Simulation summary

Compound  Symmetry  Method  Result
cubic SrSe(100)/cubic InSb(110) stack  -  r2SCAN+rVV10  work of separation 0.419 J/m2; shortest film–substrate distance 2.84 Å; interface dipole -1.05 eV
V5Ru4Ir  P4/mmm  r2SCAN with spin–orbit coupling  spin-only magnetisation 0.16 T
Hf$_2$Ta$_2$Pd  No. 139  DFT-r2SCAN  electric field gradient V$_{zz}$ at Hf 2.90 ×10²¹ V/m²; EFG asymmetry parameter η at the Hf site 0.00; modulus of the hafnium nuclear quadrupole coupling e²Qq/h 236 MHz; highest-frequency Hf NQR line 50.7 MHz; electric field gradient V$_{zz}$ at Ta 18.2 ×10²¹ V/m²; EFG asymmetry parameter η at the Ta site 0.00
NbVS5  P21/m  r2SCAN+rVV10  closest S–S contact distance 2.05 Å; minimum V–S interatomic distance 2.28 Å; minimum Nb–S interatomic distance 2.50 Å